First-principles data

compound; symmetry; method; remark; result
γ-MgAgSb; -; r²SCAN+SOC; The undoped crystal's own electrons and holes change the coefficient by 10 μV/K or more up to 10²¹ per cm³ at 300 K, up to 10²¹ at 600 K and up to 10²¹ at 900 K, and the second set's often at heavier doping and lower temperature too. Those values hang on the overlap, and on giving electrons and holes the same relaxation time. r2SCAN can close a real gap. HSE06 gives these bands no gap; "Seebeck coefficient at zero doping and 300 K with 1/τ(E) ∝ DOS(E) -7 μV/K; Seebeck coefficient at zero doping and 600 K with 1/τ(E) ∝ DOS(E) -7 μV/K; Seebeck coefficient at zero doping and 900 K with 1/τ(E) ∝ DOS(E) -6 μV/K"
magnesium silicide Mg9Si5; #176; r²SCAN+SOC; The undoped crystal's own electrons and holes change the coefficient by 10 μV/K or more up to 10¹⁹ per cm³ at 300 K, up to 10¹⁹ at 600 K and up to 10²⁰ at 900 K, and the second set's often at heavier doping and lower temperature too. Those values, of which some even have their sign reversed, hang on the gap, and on giving electrons and holes the same relaxation time. r2SCAN usually makes a gap too narrow. HSE06 gives these bands a gap of 0.17 eV; "Seebeck coefficient at zero doping and 600 K with 1/τ(E) ∝ DOS(E) 26 μV/K; Seebeck coefficient at zero doping and 900 K with 1/τ(E) ∝ DOS(E) 24 μV/K"
lead oxide PbO2; #62; r²SCAN+SOC; The undoped crystal's own electrons and holes change the coefficient by 10 μV/K or more up to 10²¹ per cm³ at 300 K, up to 10²¹ at 600 K and up to 10²¹ at 900 K, and the second set's often at heavier doping and lower temperature too. Those values, of which some even have their sign reversed, hang on the overlap, and on giving electrons and holes the same relaxation time. r2SCAN can close a real gap; "Seebeck coefficient at zero doping and 300 K with 1/τ(E) ∝ DOS(E) -40 μV/K; Seebeck coefficient at zero doping and 600 K with 1/τ(E) ∝ DOS(E) -33 μV/K; Seebeck coefficient at zero doping and 900 K with 1/τ(E) ∝ DOS(E) -31 μV/K"
ScAs3S6; #11; r²SCAN+SOC; The undoped crystal's own electrons and holes change the coefficient by 10 μV/K or more up to 10¹⁸ per cm³ at 600 K and up to 10¹⁹ at 900 K, and the second set's often at heavier doping and lower temperature too. Those values, of which some even have their sign reversed, hang on the gap, and on giving electrons and holes the same relaxation time. r2SCAN usually makes a gap too narrow. HSE06 gives these bands a gap of 1.25 eV; "Seebeck coefficient at zero doping and 600 K with 1/τ(E) ∝ DOS(E) -486 μV/K; Seebeck coefficient at zero doping and 900 K with 1/τ(E) ∝ DOS(E) -312 μV/K"
Hf2ZrNi4Bi2Sb2; #121; r²SCAN+SOC; The undoped crystal's own electrons and holes change the coefficient by 10 μV/K or more up to 10¹⁸ per cm³ at 600 K and up to 10¹⁹ at 900 K, and the second set's often at heavier doping and lower temperature too. Those values, of which some even have their sign reversed, hang on the gap, and on giving electrons and holes the same relaxation time. HSE06 gives these bands a gap of 0.61 eV; "Seebeck coefficient at zero doping and 300 K with 1/τ(E) ∝ DOS(E) 39 μV/K; Seebeck coefficient at zero doping and 600 K with 1/τ(E) ∝ DOS(E) 107 μV/K; Seebeck coefficient at zero doping and 900 K with 1/τ(E) ∝ DOS(E) 40 μV/K"